{"compound": "Ti3TaAl2C2", "space_group": "P3m1", "method": "DFT-r2SCAN", "unit-cell volume [Å³]": 111.4, "number of atoms in the cell": 8, "volume per atom [Å³]": 13.92}
{"compound": "In4PNSb2", "space_group": "R3m", "method": "DFT-r2SCAN", "cell volume (hexagonal axes) [Å³]": 657.8, "number of formula units Z": 3, "volume per atom [Å³]": 27.41}
{"compound": "Cs2VBr4F2", "space_group": "C2/m", "method": "r2SCAN+U+rVV10", "unit cell volume [Å³]": 524.0, "number of formula units Z": 2}
{"compound": "Cd2SnO4", "space_group": "Pbam", "method": "DFT-HSE06", "cell volume (Z = 2) [Å³]": 177.3, "volume per atom [Å³]": 12.66}
{"compound": "Mg3Hf2Ta2O2N6H2", "space_group": "R-3m", "method": "DFT-PBEsol", "conventional cell volume (hexagonal axes) [Å³]": 508.5, "number of formula units Z": 3}
{"compound": "Hg2SeTe", "space_group": "Pmmm", "method": "DFT-r2SCAN", "unit cell volume (4 atoms) [Å³]": 104.4}
{"compound": "half-Heusler LiAlSi", "method": "DFT-r2SCAN", "unit cell volume [Å³]": 206.4, "number of formula units Z": 4}
{"compound": "AgInCr4Se8", "space_group": "F-43m", "method": "DFT-PBEsol", "conventional cell volume [Å³]": 1205, "number of formula units Z": 4, "volume per atom [Å³]": 21.51}
{"compound": "MoSeCl", "space_group": "P-1", "method": "r2SCAN+rVV10", "conventional cell volume (Z = 4) [Å³]": 252.2}
{"compound": "LiIrGe2O6", "space_group": "R3", "method": "vdW-DF3-opt1", "cell volume (hexagonal axes, Z = 3) [Å³]": 292.0}
{"compound": "Ag2BiAsO6", "space_group": "C2", "method": "PET-OMat-S (machine-learned potential)", "conventional cell volume [Å³]": 288.6, "number of atoms in the cell": 20}
{"compound": "Na2Al2Se3S", "space_group": "P1", "method": "PET-OMat-S (machine-learned potential)", "unit cell volume (8 atoms) [Å³]": 207.2}